Computed values

C6H14CuN2O6 [P21] by r2SCAN+rVV10 → cell volume V (58 atoms) 472.1 Å³, volume per atom 8.140 Å³
Al2MoTi3 [P-3m1] by PBEsol → volume of the unit cell (Z = 1) 93.71 Å³, volume per atom 15.62 Å³
Al2PdTa3C [Fd-3m] by r2SCAN → cell volume V (112 atoms) 1622 Å³, volume per atom 14.48 Å³
HfGe2SiO8 [I-4m2] by PET-OMat-S (machine-learned potential) → unit-cell volume 261.8 Å³, number of formula units Z 2
C14H8Cl2N2O2 [P2_1/c] by r2SCAN+rVV10 → conventional cell volume (Z = 2) 619.9 Å³, volume per atom 11.07 Å³
ZrNbN [P4/nmm] by AM05 → volume of the conventional unit cell 86.64 Å³, number of atoms in the cell 6, volume per atom 14.44 Å³
CuAg3Na20Ge8Se28 [P2] by HSEsol → unit cell volume (60 atoms) 1501 Å³
Ni3Ti-type Pd3Hf by rev-vdW-DF2 → conventional cell volume (Z = 4) 252.8 Å³
SiGe3 [P-4m2] by GFN1-xTB (tight binding) → unit cell volume 94.87 Å³, number of formula units Z 1
HfSi3O8 [P3m1] by PBEsol → cell volume (12 atoms) 240.3 Å³
InPd6V [P4/mmm] by r2SCAN → unit cell volume (Z = 1) 121.8 Å³, volume per atom 15.23 Å³
AlCl2 [Pnna] by PBEsol → cell volume V (24 atoms) 667.6 Å³
simple cubic Bi [Pm-3m] by LAK → unit-cell volume 37.92 Å³, number of atoms in the cell 1, volume per atom 37.92 Å³
full-Heusler MnRh2Ge by PET-OMATPES (a learned potential that was trained on r2SCAN), at its own relaxed structure and not DFT's → volume of the unit cell (16 atoms) 220.3 Å³, volume per atom 13.77 Å³
CuNa2H3 [P-62m] by PBE → cell volume 74.16 Å³, number of formula units Z 1
CdHg3S3Te [Pmn21] by LDA → cell volume 427.4 Å³, number of atoms in the cell 16
Nb5V2 [R-3m] by PBEsol → unit-cell volume (hexagonal axes, Z = 3) 341.4 Å³
CuMgGe [P4/nmm] by PBE → cell volume V 101.1 Å³, number of formula units Z 2
BAl6P2As5 [Imm2] by PBEsol → unit cell volume 582.0 Å³, number of atoms in the cell 28
KOH·H2O [Cm] by r2SCAN+rVV10 → volume of the unit cell (12 atoms) 123.0 Å³, volume per atom 10.25 Å³
Zn16Sn15O45(SeO3) [R3] by r2SCANh → volume of the conventional unit cell (hexagonal axes, 240 atoms) 2676 Å³, volume per atom 11.15 Å³
AlMn [Pm-3m] by PET-OMat-S (machine-learned potential) → unit-cell volume (2 atoms) 25.32 Å³
VSiGe [F222] by SevenNet-0 (machine-learned potential) → cell volume V (Z = 8) 333.1 Å³
B3 ZnO by HSE06 → cell volume 95.44 Å³, number of formula units Z 4